Simulation summary

compound  symmetry  functional  unit cell volume (16 atoms) [Å³]
Sn2H2Cl4  P2_1/c, no. 14  r²SCAN+D3(BJ)  403.9